Calculated properties

1. Hf2V3Co (R-3m): MACE-MPA-0 (machine-learned potential) unit cell volume (hexagonal axes) 280.9 Å³, number of formula units Z 3
2. RuPtNiSi6 (P3m1): DFT (LDA) unit-cell volume (9 atoms) 128.9 Å³
3. C4Br4S3 (P-1): rVV10 unit-cell volume (Z = 2) 491.4 Å³
4. Te (Cmmm): DFT-PBEsol (remark: doubtful) unit-cell volume (2 atoms) 62.35 Å³
5. Pr3Ni4Pb4 (Immm): DFT-PBE cell volume 495.7 Å³, number of atoms in the cell 22, volume per atom 22.53 Å³
6. Ba4As3 (I-43d): DFT-PBEsol unit cell volume 945.2 Å³, number of atoms in the cell 28, volume per atom 33.76 Å³
7. KBaBiUO7 (P21/m): DFT-HSE06 cell volume V 359.7 Å³, number of formula units Z 2, volume per atom 16.35 Å³
8. YScCS (P-6m2): DFT (LDA) unit cell volume (8 atoms) 130.0 Å³
9. LaO (lanthanum monoxide) (Cmcm): r2SCAN+rVV10 unit cell volume 815.5 Å³, number of formula units Z 24
10. LaYSe2 (P4/mmm): DFT (LDA) unit cell volume (Z = 1) 99.14 Å³
11. GaAl2N3 (P3m1): PET-OMAD-S (machine-learned potential) unit-cell volume (12 atoms) 129.3 Å³
12. AgAl3 (C2/m): EAM (force field) cell volume V 266.3 Å³, number of formula units Z 4, volume per atom 16.65 Å³